First-principles data

At the r2SCAN+rVV10 shifted to the HSE06 gap level, pyrite-type CdSe2 in Pa-3 shows a refractive index extrapolated to infinite wavelength of 2.90, an ε_∞ of 8.40, a n(589 nm) of 3.71, a direct absorption onset at α = 1 μm⁻¹ of 1.75 eV, a calculated absorption threshold measured from the band-gap energy of 0.25 eV and a direct absorption onset at α = 10 μm⁻¹ of 2.06 eV.
According to PBEsol, a tantalum-on-niobium substitution (TaNb) in Nb₂Pd₉Y in P4/mmm (1 out of 8) has a ΔE_sub of -0.2 eV.
At the r2SCAN level, B₂Mo₅P(0 0 1) surface in I4/mcm (terminated by a half layer of P over 2 Mo) shows a direction-averaged surface stress (tensile positive) of 1.0 N/m.
At the r2SCAN level, SrRhGa in P4/nmm shows a volume-normalized absorption cross section of a small nanosphere in water (400–700 nm) of 22 μm²/μm³ and a volume-normalized absorption cross section of a small nanosphere in water (700–1350 nm) of 5.4 μm²/μm³.
According to r2SCAN, CaGa2Al in Pnma has a second-order elastic constant C11 of 106 GPa, a second-order elastic constant C12 of 30.7 GPa, a second-order elastic constant C13 of 34.2 GPa, a second-order elastic constant C22 of 120 GPa, a second-order elastic constant C23 of 24.0 GPa and a second-order elastic constant C33 of 133 GPa.
According to PBE0, Er₄O₂₄RbTa₂TlW₄ in C2 has an ε_∞ of 3.81, a lowest zone-center optical phonon frequency of 34 cm-1 and a highest Γ-point phonon frequency including LO–TO splitting of 990 cm-1.
According to PBEsol, Al₆Ge₂Rh in P6̄2m (remark: without LO-TO splitting) has a highest optical phonon frequency at Γ of 333 cm-1.
At the r2SCAN with HSE06 band edges level, a sulfur-on-phosphorus substitution (SP) in Ag₃P₁₁ in Cm (2a site, fractional coordinates 0.81, 0, 0.04, growth limit where the defect forms most readily) shows a midgap formation energy of 0.91 eV.
At the r2SCAN level, Ba₃O₉PtRuY in C2/m shows a hull distance of 8 meV per atom, a cohesive energy E_c of 5.59 eV/atom, a ρ of 7.04 g/cm3 and a formation enthalpy with spin-orbit coupling of -2.412 eV/atom.
At the r2SCAN level, B₄Ir₂Rh₃Y₂ in Fmmm shows a Fermi-level density of states g(E_F) in the presence of SOC of 0.30 per eV per atom and an atomization energy per atom with SOC of 6.37 eV/atom.
According to r2SCAN+U, Ba₂FFeO₃(1 0 2) surface in P4/nmm (terminated by a half layer of O over Fe, a half layer of Ba, O, a half layer of O and F) has a sphere-integrated magnetisation of the outermost iron atoms of 3.63 Bohr magnetons.
According to r2SCAN+D3(BJ), Hf₃S₂Se₄Te₂Zr in Cm has a ρ of 6.585 g/cm3, a mean nearest-neighbour distance of 2.638 Å, an a-axis length of 12.86 Å, a b-axis length of 7.571 Å, a c lattice constant of 9.101 Å and a β angle of the conventional unit cell of 134.1 degrees.
At the r2SCAN level, ordered ScSb₀.₅P₀.₅ in R3̄m shows an average imaginary part of the interband relative permittivity (800–2500 nm) of 13.
At the r2SCAN level, an osmium-on-magnesium substitution (OsMg) in amorphous aluminum-magnesium-oxygen (28.6 at.% Al, 14.3 at.% Mg and 57.1 at.% O) (⟨…⟩ over sites) (remark: the same calculation in HSE06 failed its lab check; a learned potential made the glass) shows an ε(3+/2+) − E_v of 0.29 eV, an ε(2+/+) − E_v of 1.33 eV, an ε(+/0) − E_v of 2.45 eV and an ε(0/−) − E_v of 3.46 eV.
According to r2SCAN, Nd2Zn15Ge2 in R-3m has a volume-normalized absorption cross section of a small nanosphere in water (400–700 nm) of 8.4 μm²/μm³ and a volume-normalized absorption cross section of a small nanosphere in water (700–1350 nm) of 3.8 μm²/μm³.
According to r2SCAN with spin–orbit coupling, AlB₂O₆Tl in R3̄ has a valence-band spin splitting Δ_v of 0.00 meV, a VB spin-splitting coefficient α of 0.00 eV Å, a conduction-electron spin splitting of 0.00 meV and a conduction band spin splitting parameter α_c of 0.00 eV Å.
According to DD-RSH-CAM, an antimony-on-tin substitution (SbSn) in Ba₂O₈Sn₃ in C2/m (2a site at (0, 0, 0)) (remark: further charges may be stable) has an ε(+/0) − E_v of 5.47 eV and an E_c − ε(+/0) of 0.05 eV.
According to r2SCAN shifted to the HSE06 gap, Na₃Cm₂(BO₃)₃ in Amm2 has a refractive index extrapolated to infinite wavelength of 1.76, an ε_∞ of 3.09, a n(589 nm) of 1.78, an optical anisotropy Δn in the long-wavelength limit of 0.013, a birefringence (λ = 589 nm) of 0.013 and an Abbe number (ν_d) of 52.
At the HSE06 level, electrons in HO₂Tb in P2₁/m shows a Seebeck coefficient α for a doping density of 1e+18/cm³ at room temperature of -392 μV/K, a Seebeck coefficient α for a doping density of 1e+19/cm³ at room temperature of -202 μV/K and a Seebeck coefficient α for a doping density of 1e+20/cm³ at room temperature of -64 μV/K.
According to r2SCAN+rVV10, amorphous Sn₀.₂₉In₀.₂₈Zr₀.₂₅Ga₀.₁₈Ox (remark: a learned potential made the glass) has an amorphous limit of thermal conductivity (Cahill–Pohl) at room temperature of 0.98 W/(m K), a Cahill-Pohl minimum thermal conductivity at high temperature of 1.1 W/(m K), a longitudinal sound velocity of 5.33 km s⁻¹ and a transverse sound speed c_T of 2.75 km s⁻¹.
At the r2SCAN level, Rh₃Zn in Cmmm shows a Rh 4d PDOS per atom integrated over occupied states of 8.3, a normalized first moment of the occupied Rh 4d projected density of states about E_F of -2.63 eV, a Zn 3d PDOS per atom integrated over occupied states of 10 and a normalized first moment of the occupied Zn 3d projected density of states about E_F of -7.09 eV.
According to r2SCAN+rVV10, PbTe₃(1 1 0) surface in P4/mmm has a vacuum work function of 4.6 eV.
According to r2SCAN, SrCa2YRh in P4/mmm has an ε_2^inter(3 eV) of 6.4 and an ε_2^inter(5 eV) of 2.0.
According to r2SCAN, BrMoS in F4̄3m has an n-type DOS effective mass of 1.6 m_e, a conduction-band effective DOS at room temperature of 4.9e+19 cm^-3, an energy difference between the first and second conduction bands of 0.76 eV, a hole effective mass m_p* of 14 m_e, a m*_DOS,h of 29 m_e and a 300 K effective density of valence-band states N_V of 3.9e+21 cm^-3.